## Pd9Zn9Si2 (space group No. 123)
DFT-r2SCAN results
unit-cell volume (20 atoms): 278.2 Å³

## ScZrOs2 (space group Fm-3m)
DFT-r2SCAN results
cell volume (Z = 4): 270.9 Å³

## MgHfSn2 (space group No. 166)
PET-OMAD-S (machine-learned potential) results
cell volume (hexagonal axes, 12 atoms): 263.2 Å³

## TiVO4 (space group Cm)
DFT-PBE results
conventional cell volume: 284.7 Å³
number of formula units Z: 4

## La4Ti5Si4O22 (space group No. 12)
DFT-r2SCAN results
volume of the unit cell (Z = 2): 847.7 Å³

## Ga4N2PAs (space group No. 38)
DFT-r2SCAN results
unit cell volume: 255.8 Å³
number of atoms in the cell: 16

## Ba3Ca2Bi2O2 (space group P-4m2)
vdW-DF3-opt2 results
unit cell volume: 271.9 Å³
number of atoms in the cell: 9
volume per atom: 30.21 Å³

## Li2PdSi (space group No. 216)
DFT-PBE results
unit cell volume: 209.8 Å³
number of formula units Z: 4

## DyPdGa2 (space group No. 63)
DFT-PBE results
volume of the conventional unit cell: 299.0 Å³
number of atoms in the cell: 16
volume per atom: 18.69 Å³

## Cd5HgZn2S8 (space group No. 156)
Stillinger-Weber (force field) results
cell volume: 375.5 Å³
number of atoms in the cell: 16

## Sr3CaZn2N4 (space group Amm2)
DFT (LDA) results
unit-cell volume (20 atoms): 345.7 Å³
volume per atom: 17.28 Å³

## Rb2PbCl6 (space group No. 225)
DFT-r2SCAN results
volume of the conventional unit cell: 1091 Å³
number of atoms in the cell: 36
volume per atom: 30.30 Å³